Simulation summary

According to HSE06, Rb3DyBi2Te6 in C2/m (remark: 4f levels left out) has a calculated band gap Eg of 2.25 eV.
At the r2SCAN+rVV10 level, FeMoSi2N4F2 in Cm shows a calculated band gap Eg of 0.00 eV.